With r²SCAN0, we obtain for Ba3GeO5 [I4/mcm, #140] a calculated band-gap energy of 5.8 eV.
With DD-RSH-CAM, we obtain for a vacancy on the nitrogen sublattice in ordered In0.5Al0.5N [Pmc2_1, #26] (Wyckoff position 2a (0, 0.19, 0.59)) (remark: further charges may be stable) a transition level ε(3+/+) measured from the VBM of 0.73 eV, a transition level ε(3+/+) measured down from the CBM of 2.16 eV, a transition level ε(+/0) measured from the VBM of 2.86 eV and a transition level ε(+/0) measured down from the CBM of 0.03 eV.
Calculations on C11H12O5S [P-1, #2] with r²SCAN+rVV10 yield an elastic stiffness C45 of -0.4 GPa, an elastic stiffness C46 of 1.8 GPa and an elastic stiffness C56 of -0.5 GPa.
With r2SCAN, we obtain for Y2PdGe6 [Amm2, #38] an imaginary part of the dielectric constant due to interband transitions at 3 eV of 16 and an imaginary part of the dielectric constant due to interband transitions at 5 eV of 8.0.
Calculations on Mg15Zn [P-6m2] with r2SCAN yield a shear elastic modulus of 23.7 GPa, a tensile modulus of 59.6 GPa, a Poisson's ratio of 0.26, a crystallographic density Dx of 2.04 g/cm3, an inverse volume compressibility of 40.9 GPa and a universal anisotropy index A^U of 0.10.
Calculations on BaTi5O11 [P2_1/c, #14] with r²SCAN shifted to the HSE06 gap yield a threshold energy for direct absorption of 1 per micrometer of 4.51 eV, a calculated absorption threshold measured from the band-gap energy of 0.22 eV, a threshold energy for direct absorption of 10 per micrometer of 4.66 eV, an optical absorption coefficient for vertical transitions at a wavelength of 589 nm of 0.00 per μm and a η_max of an ideal 0.5 μm thick solar cell (direct transitions only) of 0.0 %.
Calculations on the Immm Sr2PdO3(001)/Cmcm BaCu4S3(010) heterojunction with r²SCAN+rVV10 with HSE06 band edges yield a ΔEv (Sr2PdO3 relative to BaCu4S3) of -0.70 eV and a ΔEc (Sr2PdO3 relative to BaCu4S3) of 0.46 eV.
With dielectric-dependent PBE0, we obtain for amorphous Al0.8Be0.2O1.4 on GaN (remark: a learned potential made the glass) a calculated insulator bandgap Eg of 7.332 eV.
With r2SCAN, we obtain for Mg6RuZn12 [R-3] an E_form of -0.1 eV per atom.
Calculations on Cu3Te2Se [Imm2, #44] with r2SCAN yield a L* (CIELAB colour) of 87, an a* coordinate in CIELAB color space of -3, a colour coordinate b* of 67 and a CIELAB chroma C* of 67.
With r2SCAN, we obtain for Zr6ZnO [P-1, #2] a D(EF) of 0.61 per eV per atom.
With r2SCAN, we obtain for RaBiO(BO3) [Pnma, #62] a dNN(B–O) of 1.38 Å, a dNN(Bi–O) of 2.00 Å and a dNN(Ra–O) of 2.80 Å.